Calculated properties

At the DFT-r2SCAN level, Ir9 Rh1 V2 in P4/mmm shows a σ_abs/V for a small spherical nanoparticle in water at λ = 400–700 nm of 6.7 μm²/μm³ and a σ_abs/V for a small spherical nanoparticle in water at λ = 700–1350 nm of 2.3 μm²/μm³.

According to DFT-r2SCAN, an Ir1 Nb36 Si23(1 1 0) slab in Pmm2 has a specific surface energy of 2.2 J/m².

According to HSE06 + spin-orbit coupling, Al0.3125Ga0.6875N/AlN on Al0.4375Ga0.5625N(0001) (remark: this method failed a lab check: barrier for holes) has a band offset VBM(Al0.3125Ga0.6875N) − VBM(AlN) of 0.400 eV.

At the DFT-r2SCAN level, Ti3CoPd2 in P4/mmm shows an average Ti Bader charge of 1.32 e, an average Co Bader charge of -1.33 e and an average Pd Bader charge of -1.31 e.

At the DFT-HSE06 level, C13H6S12 in P-1 shows a theoretical smallest direct band-gap energy Eg,dir of 2.05 eV and a theoretical Eg^SOC of 1.77 eV.

At the DFT-r2SCAN level, Ga4 Ir4 Sr3 in I-43m shows a Tc with μ* = 0.10 of 0.19 K and a Tc with μ* = 0.16 of 0.00 K.

At the DFT-r2SCAN level, Al7 La1 Pd2 Y2 in R-3m shows an imaginary part of the dielectric constant due to interband transitions at 3 eV of 14 and an imaginary part of the dielectric constant due to interband transitions at 5 eV of 7.8.

At the DFT-r2SCAN level, Ti2 Zr1 in Cmcm shows a σ_abs/V for a small spherical nanoparticle in water at λ = 400–700 nm of 12 μm²/μm³ and a σ_abs/V for a small spherical nanoparticle in water at λ = 700–1350 nm of 3.6 μm²/μm³.

At the DFT-r2SCAN level, Ge3 Si13 in P1 (remark: signs depend on the cell's orientation) shows a SHG coefficient d32 of -0.07 pm/V, a SHG coefficient d12 of 0.06 pm/V, a SHG coefficient d13 of -0.02 pm/V and a SHG coefficient d11 of -0.02 pm/V.

According to DFT-r2SCAN, B4 Mg1 V1 in P6/mmm has a largest local spin moment inside an integration sphere of 0.82 μB.

According to DFT-r2SCAN, Cr1 Ir6 W5 in Immm has a largest local spin moment inside an integration sphere of 2.07 μB.

According to DFT-r2SCAN, Cs2 F6 K1 Zn1 in Fm-3m has an average volume per atom of 18 Å³/atom.

At the DFT-r2SCAN level, Ag1 Ga1 Hf1 in P-6m2 shows an E_f of -0.3 eV/atom.

According to r2SCAN+rVV10, Cs1 F1 I2 in P4/mmm has a volumetric mass density of 4.54 g/cm3, a signed distance to the hull of all other phases (positive above) of 26 meV per atom and an atomisation energy per atom of 2.62 eV/atom.

According to DFT-r2SCAN, Ti3Si5C8 in P3m1 has an average volume per atom of 11 Å³/atom.

At the r2SCAN+rVV10 level, Rb2ThI4Br2 in C2/m shows a hull distance of 15 meV per atom, an atomisation energy per atom of 3.59 eV/atom, a volumetric mass density of 4.64 g/cm3 and a ΔEf with SOC of -1.712 eV/atom.

According to r2SCAN with HSE06 band edges, the point defect Va_P in marcasite-type ruthenium diphosphide (in the growth that favours it most) has a defect formation energy ΔHD,q (q = -1, EF = EV) of 3.80 eV, a defect formation energy ΔHD,q (q = -2, EF = EV) of 4.96 eV and a defect formation energy ΔHD,q (q = -3, EF = EV) of 6.25 eV.

According to rVV10, C14H10N4S4 in C2/m (-3.6% uniaxial strain along [001], other dimensions held) has a theoretical bandgap of 0.0 eV.

According to r2SCAN+rVV10, Ba1 K2 Sb2 Sn1 in Pmc21 has an average K Bader charge of 0.74 e, an average Ba Bader charge of 1.26 e, an average Sn Bader charge of -0.11 e and an average Sb Bader charge of -1.32 e.

According to MS-B86bl, cotunnite HfO2 in Pnma (+2.4% biaxial strain in the (001) plane) has a strain energy of 13.38 meV per atom and a mean in-plane stress σ∥ (positive = tensile) of 8.860 GPa.

At the DFT-r2SCAN level, Li4 S4 Se1 Te1 in C2/m shows a lowest optical-branch frequency at the BZ center (negative for an imaginary mode) of -134.2 cm-1.

According to r2SCAN+rVV10 with HSE06 band edges, Fd-3m LuIr2(100) on Pmc21 AlInN2(010) [wurtzite (10-10)] (remark: this method failed a lab check: a barrier's change between two metals on one substrate) has a Schottky barrier height for electrons of 1.03 eV and a Schottky barrier height for holes of 1.48 eV.

According to mBEEF, Cd1 H5 K3 in I4/mcm has a theoretical bandgap of 4.2 eV.

According to DFT-r2SCAN, Nb5Se4 in I4/m has an elastic modulus c11 of 173 GPa, an elastic modulus c12 of 117 GPa, an elastic modulus c13 of 77.9 GPa, an elastic modulus c33 of 209 GPa, an elastic modulus c44 of 74.9 GPa and an elastic modulus c66 of 67.1 GPa.